Ag2YMgSi2 (space group P-3m1)
functional: PET-OMat-S (machine-learned potential)
lowest optical phonon frequency at Γ (imaginary shown as negative): 69.19 cm-1

YCsS2 (space group P6_3/mmc)
functional: WC
lowest optical phonon frequency at Γ (imaginary shown as negative): 46.61 cm-1

Zr4Cd (space group I4/mmm)
functional: HSE06
lowest optical phonon frequency at Γ (imaginary shown as negative): 83.65 cm-1

CuLi4KO2Se (space group P4/mmm)
functional: PBEsol
lowest optical phonon frequency at Γ (imaginary shown as negative): 56.07 cm-1
orientationally averaged electronic relative permittivity ε_r,∞: 4.024
mean long-wavelength refractive index: 2.006

GaPt2Al4Ge (space group P-6m2)
functional: PBEsol
lowest optical phonon frequency at Γ (imaginary shown as negative): -86.85 cm-1

AuPt2Mo (space group P4/mmm)
functional: PBEsol
lowest optical phonon frequency at Γ (imaginary shown as negative): 67.05 cm-1

Ti3SnO8 (space group P-43m)
functional: r²SCAN
lowest optical phonon frequency at Γ (imaginary shown as negative): -218.3 cm-1

Zr2TiN (space group Immm), keeping the HfZr2N lattice
functional: HSE06
lowest optical phonon frequency at Γ (imaginary shown as negative): 151.3 cm-1

KInBr3 (space group R-3)
functional: PBEsol
lowest optical phonon frequency at Γ (imaginary shown as negative): 34.26 cm-1

Rh6WV (space group P4/mmm)
functional: PBEsol
lowest optical phonon frequency at Γ (imaginary shown as negative): 107.6 cm-1
phonon-limited in-plane resistivity ρ_ab at 300 K: 10.83 uOhm cm
phonon-limited resistivity along the c axis at 300 K: 10.85 uOhm cm
EPC constant λ: 0.292
electron mean free path (EMFP) at 300 K: 9.628 nm

ZnSnSb2 (space group I-42d), +3.6% biaxial strain in the (001) plane, other dimensions held
functional: optPBE-vdW
lowest optical phonon frequency at Γ (imaginary shown as negative): 46.34 cm-1

SnAlPd (space group F-43m)
functional: PET-OMAD-S (machine-learned potential)
lowest optical phonon frequency at Γ (imaginary shown as negative): 175.4 cm-1

VGeSi (space group I4mm)
functional: LDA
lowest optical phonon frequency at Γ (imaginary shown as negative): 221.6 cm-1

HfZrPtSe6 (space group P3m1), +1.12% shear strain between [11-20] and [1-100]
functional: r2SCAN+D3(BJ)
lowest optical phonon frequency at Γ (imaginary shown as negative): 19.56 cm-1

ordered Mg0.5Cd0.5SiP2 (space group I-4)
functional: r²SCAN
lowest optical phonon frequency at Γ (imaginary shown as negative): 92.03 cm-1
average κ_L at 300 K: 13.43 W m⁻¹ K⁻¹
lattice thermal conductivity perpendicular to the c axis at 300 K: 13.65 W m⁻¹ K⁻¹
c-axis lattice thermal conductivity at 300 K: 12.98 W m⁻¹ K⁻¹
directionally averaged lattice thermal conductivity at 300 K without isotope scattering: 13.80 W m⁻¹ K⁻¹

PdSr2H4 (space group I4/mmm)
functional: LDA
lowest optical phonon frequency at Γ (imaginary shown as negative): 98.83 cm-1